First-principles data

Compound  Symmetry  System  Theory  Surface energy σ [J/m^2]
(011)-oriented AlCoPu surface  Amm2  Pu termination above Co, Al and AlCoPu  r²SCAN  1.54
(101)-oriented MgN2Sr2 surface  Ibam  Sr termination above N  r²SCAN  0.94